DFT results

crystal	symmetry	functional	result
cubic Ni₃CuSi₈	Pm3̄m, #221	r2SCAN	volume of the unit cell 160.9 Å³; number of atoms in the cell 12; volume per atom 13.41 Å³
triclinic Re₂O₄Cl₅	P1, #1	rev-vdW-DF2	conventional cell volume 240.1 Å³; number of formula units Z 1
RuCoNi	C2/m	MACE-MPA-0 (machine-learned potential)	unit cell volume (Z = 4) 144.5 Å³
hexagonal MnPtGe	P6₃/mmc, #194	r2SCAN	unit-cell volume 93.36 Å³; number of atoms in the cell 6
monoclinic FePt₃Ga	C2/c, #15	SevenNet-0 (machine-learned potential)	unit cell volume 295.5 Å³; number of atoms in the cell 20
tetragonal ScCrFeSi₂	I4̄m2, #119	r2SCAN	unit-cell volume 147.4 Å³; number of formula units Z 2
tetragonal magnesium hexafluorosilicate	P4/mmm, #123	LDA	unit cell volume 103.1 Å³; number of formula units Z 1
monoclinic ZrSeHI	Cm, #8	LDA	unit cell volume 156.9 Å³; number of atoms in the cell 8
hexagonal Cd₃S₂Se	P6₃mc, #186	PET-MAD-S 1.6 (machine-learned potential)	cell volume V 317.4 Å³; number of atoms in the cell 12; volume per atom 26.45 Å³
rhombohedral LuNiFeO₄	R3m, #160	PET-OMat-S (machine-learned potential)	unit-cell volume (hexagonal axes) 258.4 Å³; number of formula units Z 3
monoclinic TlTaOI₄	C2/m, #12	r2SCAN+rVV10	unit-cell volume 445.3 Å³; number of atoms in the cell 14; volume per atom 31.81 Å³
cubic CaSrZrSnO₆	F4̄3m, #216	r2SCAN+rVV10	unit cell volume 540.4 Å³; number of formula units Z 4; volume per atom 13.51 Å³
rhombohedral Cd₅SeTe₄	R3m, #160	bond-order (force field)	unit cell volume (hexagonal axes, 30 atoms) 979.8 Å³
CuScAl4O8	R3m	LDA	volume of the unit cell (hexagonal axes, 42 atoms) 397.8 Å³; volume per atom 9.472 Å³
monoclinic ZrSeTe	P2₁/m, #11	r2SCAN+D3(BJ)	unit cell volume (6 atoms) 172.4 Å³; volume per atom 28.74 Å³
Sn6GeSi9	R3m	GFN1-xTB (tight binding)	cell volume V (hexagonal axes, 48 atoms) 1250 Å³
tetragonal HfTiNbPd	P4mm, #99	SOGGA11	volume of the unit cell (Z = 1) 72.20 Å³
orthorhombic Ti₃Ta₂NbW₃Al₃	Imm2, #44	HSE06	volume of the unit cell (24 atoms) 391.0 Å³
anatase titanium dioxide	I4₁/amd, #141	MS2	conventional cell volume 137.0 Å³; number of formula units Z 4
tetragonal NbPt₈	I4/mmm, #139	r2SCAN	volume of the conventional unit cell (18 atoms) 278.3 Å³
tetragonal Nb₃C₂	P4/mbm, #127	r2SCAN	unit cell volume 121.3 Å³; number of atoms in the cell 10
rhombohedral Sb2Se3	R-3m	r2SCAN+D4	volume of the conventional unit cell (hexagonal axes) 408.8 Å³; number of formula units Z 3
orthorhombic Nd₂Mn₂O₇	Cmc2₁, #36	r2SCAN+U	conventional cell volume (Z = 4) 510.0 Å³
Sr8PtN4	R-3m	r2SCAN+rVV10	unit-cell volume (hexagonal axes) 1067 Å³; number of atoms in the cell 39
WC-type molybdenum phosphide	-	PBEsol	unit-cell volume 28.21 Å³; number of atoms in the cell 2; volume per atom 14.11 Å³
orthorhombic NaTaWS₄	Pmma, #51	r2SCAN	cell volume 271.6 Å³; number of formula units Z 2; volume per atom 19.40 Å³
tetragonal Ca₄SnP	P4/mmm, #123	PET-MAD-S 1.6 (machine-learned potential)	volume of the unit cell 186.5 Å³; number of atoms in the cell 6
trigonal rubidium aluminum molybdate	P3̄m1, #164	r2SCAN	volume of the conventional unit cell (Z = 1) 200.4 Å³
cubic Ti₃Cu	Pm3̄m, #221	EAM (force field)	unit cell volume (Z = 1) 65.50 Å³; volume per atom 16.38 Å³
monoclinic Co₃Ag₂Cu	C2/m, #12	EAM (force field)	volume of the unit cell 162.2 Å³; number of atoms in the cell 12; volume per atom 13.52 Å³
monoclinic CrPSe₄	C2/m, #12	rev-vdW-DF2	unit-cell volume 555.7 Å³; number of atoms in the cell 24
monoclinic PdRhTe₄	P2₁/c, #14	r2SCAN+rVV10	unit-cell volume (12 atoms) 281.9 Å³